Computed values

Q: What does DFT-PBEsol give for Pt3Fe3Cu2 in Cmmm, #65?
A: The unit cell volume is 208.0 Å³ and the number of atoms in the cell is 16.